Calculations on BN(0001) (P63/mmc) with a VN(100) (Fm-3m) overlayer with r²SCAN+rVV10 (remark: this method failed a lab check: work of separation) yield a work of separation W_sep of 0.46 J/m^2.

With r²SCAN+rVV10, we obtain for P-6m2 WC(11-20) on P63mc ZnO(11-20) (remark: this method failed a lab check: work of separation) a work of separation W_sep of 2.47 J/m^2.

Calculations on R32 Ni3S2(10-11) on P-6m2 WC(10-10) with r²SCAN+rVV10 yield a work of separation W_sep of 2.51 J/m^2, a shortest nearest-neighbour distance across the interface of 1.79 Å and a work function difference (Ni3S2 minus WC) of -0.80 eV.

With r²SCAN+rVV10, we obtain for LaCrO3(100) (Pnma) with a BiFeO3(11-20) (R3c) overlayer a work of separation W_sep of 3.06 J/m^2, a shortest nearest-neighbour distance across the interface of 1.93 Å and a potential step due to the interface dipole of 0.52 eV.